Simulation summary

Q: What does HISS give for orthorhombic RuPtO<sub>4</sub> in #65?
A: The volume of the unit cell (Z = 2) is 124.1 Å³.

Q: What does LDA give for cubic CS<sub>2</sub> in #205?
A: The volume of the unit cell is 272.6 Å³, the number of atoms in the cell is 12 and the volume per atom is 22.71 Å³.

Q: What does PBEsol give for monoclinic In<sub>3</sub>AlGa<sub>2</sub>P<sub>6</sub> in #12?
A: The volume of the unit cell is 439.2 Å³ and the number of atoms in the cell is 24.

Task: estimate the PBEsol result for cubic Mn<sub>8</sub>CoNi<sub>3</sub>Al<sub>4</sub> in #215 (remark: doubtful).
Answer: volume of the unit cell (16 atoms) 183.7 Å³

Task: estimate the HSE06 result for hexagonal ordered Ta<sub>0.75</sub>Nb<sub>0.25</sub>Zn<sub>3</sub> in #187.
Answer: volume of the unit cell 255.6 Å³ and number of atoms in the cell 16

Q: What does r²SCAN give for hexagonal YMgIn in #189?
A: The volume of the unit cell is 228.2 Å³ and the number of formula units Z is 3.

Q: What does r2SCAN0 give for CeRhIn5 in P4/mmm?
A: The volume of the unit cell (7 atoms) is 163.8 Å³.

Q: What does r²SCAN give for tetragonal Ba<sub>2</sub>YFe<sub>3</sub>O<sub>8</sub> in #123?
A: The volume of the unit cell is 180.6 Å³ and the number of atoms in the cell is 14.